DFT results

AM05+U predicts that Ca3FeRuSe8 (space group R3m, #160) has a DOS within ~0.4 eV of EF of 0.519 states/eV per atom, a spin polarisation in the vicinity of the Fermi level of 9.84 % and a maximum spin magnetic moment on a single atom of 3.576 μ_B.
DFT-HSE06 gives a neutral Ca-site vacancy in CaMg4Ag2 (space group P42/mnm, #136) (28-atom cell) a DOS within ~0.4 eV of EF of 0.317 states/eV per atom.
DFT-r2SCAN gives a neutral Mo-site vacancy in V2MoB6 (space group P6/mmm, #191) (54-atom cell) a DOS within ~0.4 eV of EF of 0.381 states/eV per atom.
DFT (LDA) predicts that Mg2YPd (space group Cmcm, #63) has a DOS within ~0.4 eV of EF of 0.579 states/eV per atom.
HSE12s gives a Cd substitutional on Ag (next to 8 Ag and 4 Sn) in Ag7In2Ga2Sn (space group Cmmm, #65) (1 in 14) a DOS within ~0.4 eV of EF of 0.278 states/eV per atom.
DFT-r2SCAN predicts that Ca2PtAuP2 (space group Amm2, #38) has a DOS within ~0.4 eV of EF of 0.268 states/eV per atom and a maximum zone-centre vibrational frequency of the computational cell of 365.7 cm⁻¹.
HSE12s gives Cu4Ag2PdIn3Sn2 (space group Pm) (+3% uniaxial strain along [001], other dimensions held) a DOS within ~0.4 eV of EF of 0.297 states/eV per atom.
optB88-vdW gives CaCuPtGe2 (space group I-4m2, #119) a DOS within ~0.4 eV of EF of 0.444 states/eV per atom.